Computed values

Cmcm BaPdS2(110) on P63mc BeO(10-10) by r2SCAN+rVV10 with HSE06 band edges => E_v(film) - E_v(substrate) 4.11 eV, E_c(film) - E_c(substrate) -4.28 eV